Cu2O3Si [Cmc21, No. 36] / DFT-r2SCAN / unit-cell volume (24 atoms) 286.3 Å³
Tl2GeTeO6 [R3] / r²SCAN+rVV10 / unit-cell volume (hexagonal axes, 30 atoms) 490.8 Å³
chalcopyrite copper indium sulfide [I-42d, No. 122] / MACE-MPA-0 (machine-learned potential) / unit-cell volume (Z = 4) 350.9 Å³
Ge2HfO8Ti [C2/m, No. 12] / DFT-r2SCAN / unit-cell volume 249.7 Å³ / number of formula units Z 2 / volume per atom 10.40 Å³
tetragonal perovskite SRO [I4/mcm, No. 140] / PET-OMat-S (machine-learned potential) / unit-cell volume (20 atoms) 248.3 Å³ / volume per atom 12.42 Å³
zinc telluride [P63mc, No. 186] / AM05 / unit-cell volume (Z = 4) 225.8 Å³
monoclinic sodium manganese dioxide / PBE+U / unit-cell volume (8 atoms) 91.04 Å³
TiAuP [Pm] / r²SCAN+rVV10 / unit-cell volume (Z = 26) 1265 Å³
Al7In5N7 [Cm, No. 8] / DFT-r2SCAN / unit-cell volume (152 atoms) 2230 Å³
Cl7TeTi3 [P3m1, No. 156] / r²SCAN+U+rVV10 / unit-cell volume (11 atoms) 282.6 Å³
C18H10F2N2O4 [P-1, No. 2] / DFT (LDA) / unit-cell volume (36 atoms) 336.8 Å³
C6Hf2Ta3W [Cm, No. 8] / SevenNet-0 (machine-learned potential) / unit-cell volume 275.0 Å³ / number of formula units Z 2
Al2Ca3P4 [C2/c, No. 15] / DFT-r2SCAN / unit-cell volume (36 atoms) 801.4 Å³
CuGeISe [P3m1, No. 156] / r²SCAN+rVV10 / unit-cell volume (4 atoms) 106.6 Å³ / volume per atom 26.66 Å³
Sr2PdPtCd6 [Amm2] / DFT-HSE06 / unit-cell volume (20 atoms) 504.7 Å³ / volume per atom 25.24 Å³
Co2Si2TiV [P21/m, No. 11] / DFT (LDA) / unit-cell volume (Z = 2) 141.7 Å³ / volume per atom 11.81 Å³
face-centered cubic ruthenium metal / AM05 / unit-cell volume 53.64 Å³ / number of atoms in the cell 4
MoNi4Pt4 [I4/mmm, No. 139] / DFT-HSE06 / unit-cell volume (Z = 2) 238.2 Å³ / volume per atom 13.23 Å³
PRb3Se4 [R3c, No. 161] / DFT-r2SCAN / unit-cell volume (hexagonal axes, 48 atoms) 1662 Å³
NbZr3Se6Te2 [P3m1] / r²SCAN+D3(BJ) / unit-cell volume 311.2 Å³ / number of atoms in the cell 12
MnNi4Pt4 [I4/mmm, No. 139] / DFT-PBEsol / unit-cell volume 231.3 Å³ / number of atoms in the cell 18
C7H10N2O2 [P-1] / r²SCAN+D3(BJ) (remark: doubtful: two programs disagree under rVV10) / unit-cell volume (42 atoms) 345.6 Å³ / volume per atom 8.229 Å³
AlF8Nb [Amm2, No. 38] / r²SCAN+D3(BJ) (remark: doubtful: two programs disagree under rev-vdW-DF2) / unit-cell volume (Z = 2) 257.5 Å³
Be5Li [F-43m, No. 216] / DFT-r2SCAN / unit-cell volume 214.8 Å³ / number of atoms in the cell 24
WHfSi [I4mm] / AM05 / unit-cell volume 98.24 Å³ / number of atoms in the cell 6
AuGaO2 [R-3m, No. 166] / PET-OMat-S (machine-learned potential) / unit-cell volume (hexagonal axes, 12 atoms) 150.4 Å³ / volume per atom 12.53 Å³
Y2Mg11Si [P4/nmm] / DFT-PBEsol / unit-cell volume 639.8 Å³ / number of atoms in the cell 28
Mo2Ru4Si3Ti3 [I4/mmm, No. 139] / DFT-r2SCAN / unit-cell volume (Z = 2) 329.9 Å³ / volume per atom 13.75 Å³
HfSe6TiZr [Cm, No. 8] / r²SCAN+D3(BJ) / unit-cell volume (Z = 2) 436.9 Å³ / volume per atom 24.27 Å³
Fe2Mn2NiPd [P2/m, No. 10] / MACE-MPA-0 (machine-learned potential) / unit-cell volume (Z = 1) 74.80 Å³
magnesia [Fm-3m, No. 225] / DFT-HSE06 / unit-cell volume 74.16 Å³ / number of formula units Z 4
NaLiGe2Si2N6 [Cm] / DFT (LDA) / unit-cell volume 261.1 Å³ / number of formula units Z 2